First-principles data

formula, space group, theory, result
SrMo2O4(AsO4)2, P21/c, DFT-r2SCAN, 44 component of the elastic stiffness tensor in Voigt notation 29.2 GPa; 55 component of the elastic stiffness tensor in Voigt notation 38.3 GPa; 66 component of the elastic stiffness tensor in Voigt notation 26.2 GPa; 15 component of the elastic stiffness tensor in Voigt notation -6.2 GPa; 25 component of the elastic stiffness tensor in Voigt notation 0.5 GPa; 35 component of the elastic stiffness tensor in Voigt notation -18.3 GPa
La2AgZn3Ga4, P-4m2, DFT-r2SCAN, electronic density of states at the Fermi level N(EF) 0.34 per eV per atom